Computed values

crystal & symmetry & method & remark & result \\
\hline
Fe2 In1 Ti1 & P4/mmm, no. 123 & CHGNet 0.3.0 (machine-learned potential) & - & unit cell volume 58.34 Å³; number of atoms in the cell 4 \\
C6 Gd1 Rh1 & P$\bar{3}$m1, no. 164 & DFT (r2SCAN) & - & unit cell volume (16 atoms) 197.1 Å³ \\
KPdF3 & Pnma & DFT (PBE) & - & unit cell volume 318.0 Å³; number of formula units Z 4; volume per atom 15.90 Å³ \\
Pt3 W1 & Pm$\bar{3}$m, no. 221 & HSE03 & - & unit cell volume (Z = 1) 60.83 Å³ \\
Ba3GaAlSn2 & Imm2 & DFT (r2SCAN) & - & unit cell volume (14 atoms) 497.7 Å³; volume per atom 35.55 Å³ \\
Hg1 Mg2 Mn1 Te4 & P3m1, no. 156 & SevenNet-0+D3(BJ) (machine-learned potential) & not the ground state & unit cell volume 263.3 Å³; number of atoms in the cell 8 \\
Ga1 Pt1 V1 & Cmcm, no. 63 & DFT (PBEsol) & - & unit cell volume 170.9 Å³; number of atoms in the cell 12 \\
B4 La2 Rh5 & Fmmm, no. 69 & PET-OMAD-S (machine-learned potential) & - & unit cell volume (Z = 4) 612.9 Å³ \\